{"formula": "PbSnZn₂Te₄", "sg": "C2/m, No. 12", "xc": "PBEsol", "atomic volume [Å³/atom]": 27.0}
{"formula": "Y₆Bi₃SbAs₂", "sg": "C2/m, No. 12", "xc": "r²SCAN+rVV10", "K0 [GPa]": 68}